Calculated properties

According to r2SCAN+U, BaFeSi4O10 (P21212) has a cell volume V (Z = 2) of 453.4 Å³.
According to PBEsol, rhombohedral Au5Sn (R32) has a cell volume V (hexagonal axes, Z = 3) of 321.8 Å³.
According to r2SCAN, TiTaFe4Sn2 (P4/mmm) has a cell volume V of 116.3 Å³ and a number of atoms in the cell of 8.
According to r2SCAN, monoclinic InNa5O4 (P2/m) has a cell volume V of 128.9 Å³, a number of atoms in the cell of 10 and a volume per atom of 12.89 Å³.
At the r2SCAN+rVV10 level, tetragonal Ir2PrZn4 (P4_2/mnm) shows a cell volume V of 235.8 Å³, a number of atoms in the cell of 14 and a volume per atom of 16.84 Å³.
At the MACE-MPA-0 (machine-learned potential) level, tetragonal CoMnO2 (I4_1/amd) shows a cell volume V of 175.5 Å³, a number of atoms in the cell of 16 and a volume per atom of 10.97 Å³.
According to r2SCAN, hexagonal Mg3Pd2Sr (P6/mmm) has a cell volume V (Z = 1) of 131.8 Å³ and a volume per atom of 21.96 Å³.
According to PBEsol, tetragonal Mg3RuTi2 (P4/mmm) has a cell volume V of 109.4 Å³, a number of atoms in the cell of 6 and a volume per atom of 18.23 Å³.